hexagonal CdSe(11-20)/orthorhombic Ba2ZnBi2(010)
functional: r2SCAN+rVV10 with HSE06 band edges
valence band offset ΔE_v (positive if lower in Ba2ZnBi2): -1.24 eV
conduction band offset ΔE_c (positive if lower in Ba2ZnBi2): 0.19 eV

orthorhombic CaSO4(001)/rhombohedral MgPSe3(0001)
functional: r2SCAN+rVV10 with HSE06 band edges
valence band offset ΔE_v (positive if lower in MgPSe3): -1.74 eV
conduction band offset ΔE_c (positive if lower in MgPSe3): 3.48 eV